With HSE06+D3(BJ), we obtain for GaAl₃Se₈ [P1, triclinic] a B_0 of 26 GPa.